First-principles data

When IrWP (Pnma, No. 62) is calculated with r2SCAN, the solar absorptance αs (opaque) is 46 %, the fraction of daylight transmitted by a 10-nm-thick film is 15 %, the energy width ΔE of the hyperbolic window is 0.00 eV and the mean imaginary part of the interband dielectric function from 800 to 2500 nm is 21.